1. glassy Zr-Hf-La-O (cation ratio Zr:Hf:La = 41:37:22): r²SCAN+rVV10 (remark: a learned potential made the glass) harmonic heat capacity (100 K) 0.146 J/(g K), harmonic heat capacity (150 K) 0.218 J/(g K), harmonic heat capacity (200 K) 0.272 J/(g K), harmonic heat capacity (250 K) 0.312 J/(g K), harmonic heat capacity (300 K) 0.341 J/(g K), harmonic heat capacity (400 K) 0.377 J/(g K)
2. glassy Hf28.5Al11.6O30.5N29.3: r²SCAN+rVV10 (remark: a learned potential made the glass) density 8.52 g/cm³
3. Pd5MnP (P4/mmm, no. 123): r²SCAN elastic constant (C11) 241 GPa, elastic constant (C12) 162 GPa, elastic constant (C13) 119 GPa, elastic constant (C33) 255 GPa, elastic constant (C44) 57.3 GPa, elastic constant (C66) 107 GPa
4. SnIrY (Pnma, no. 62): r²SCAN calculated band gap with spin-orbit coupling 0.00 eV
5. antimony telluroiodide (SbTeI) (C2/m, no. 12): r²SCAN+rVV10 vibrational free energy (50 K) 14 meV/atom, vibrational free energy (100 K) 5 meV/atom, vibrational free energy (200 K) -29 meV/atom, vibrational free energy (298 K) -76 meV/atom, vibrational free energy (600 K) -262 meV/atom, vibrational free energy (1000 K) -569 meV/atom
6. chlorine (Cl) (I4/m, no. 87): HISS calculated band gap 5.00 eV
7. tin(II) bromide (SnBr2) (P63/m, no. 176), (0001) face, 8.8 Å film: PET-OMAD-S (machine-learned potential) surface energy 0.13 J/m²
8. AlSe2 (C2/m): r²SCAN+rVV10 energy above hull 105 meV/atom, cohesive energy 3.77 eV/atom, density 4.24 g/cm³
9. InLaBa3Se6 (R-3c, no. 167), at 600 K: r²SCAN+rVV10 frequency below which heat is carried in 100 nm grains (50%) 39 cm-1, frequency below which heat is carried in 100 nm grains (90%) 118 cm-1
10. Pnma Co2Si(001) on P-31m BaSb2O6(11-20): r²SCAN+rVV10 shortest distance across 1.64 Å, interface dipole 0.34 eV
11. LiAl2(OH)6Cl (P63/mcm): r²SCAN+rVV10 mean electron effective mass 0.56 electron masses
12. Ga4As3P (P-43m, no. 215), phosphorus on the gallium site: r²SCAN with HSE06 band edges unpaired electrons (charge +2) 0.00, unpaired electrons (charge +1) 1, unpaired electrons (charge 0) 0.00, unpaired electrons (charge -1) 1